Computed values

Calculations on Sr2NbWO5N (space group Pmmm) (wavelength: 633, thickness: 10) with r²SCAN yield a red–green coordinate a* of 44, a colour coordinate b* of 70, a chroma of 82, a planar-surface αs of 36 %, a visible light transmittance of a film 10 nm thick of 96 % and a spectral bandwidth of optical hyperbolicity of 0.06 eV.